Calculated properties

According to r2SCAN, triclinic Zn2Ti3Ta2O13 in P-1 has a unit cell volume (40 atoms) of 439.2 Å³.
At the PBEsol level, tetragonal Lu4NbV3Si4 in I-42m shows a unit cell volume of 426.3 Å³ and a number of formula units Z of 2.
According to r2SCAN, orthorhombic AlGaS2Te in Pmm2 has a unit cell volume (Z = 4) of 516.8 Å³.
At the HSE06 level, tetragonal Sc3Pd2Au in P4/mmm shows a unit cell volume (6 atoms) of 111.1 Å³ and a volume per atom of 18.51 Å³.
According to Stillinger-Weber (force field), CdHg4Se5 in I-4m2 has a unit cell volume of 561.1 Å³ and a number of formula units Z of 2.
At the r2SCAN level, KO2 in C2/c shows a unit cell volume of 229.2 Å³ and a number of formula units Z of 4.
According to r2SCAN, Ni2MnCu in C2/c (remark: not the ground state) has a unit cell volume of 185.4 Å³, a number of atoms in the cell of 16 and a volume per atom of 11.59 Å³.
According to HSE06, orthorhombic RbNaTiO3 in Cmcm has a unit cell volume (24 atoms) of 360.2 Å³.
According to PET-MAD-S 1.6 (machine-learned potential), T1-phase NaNbO3 in Cmcm has a unit cell volume of 471.3 Å³ and a number of formula units Z of 8.
According to PBEsol, PdFeCo6 in Cmmm has a unit cell volume (Z = 2) of 178.0 Å³.
According to r2SCAN, orthorhombic LiBiHf2O6 in Pmc2_1 has a unit cell volume (Z = 2) of 253.0 Å³.
According to r2SCAN, tetragonal Fr3LuF6 in I4/m has a unit cell volume (Z = 2) of 486.7 Å³ and a volume per atom of 24.34 Å³.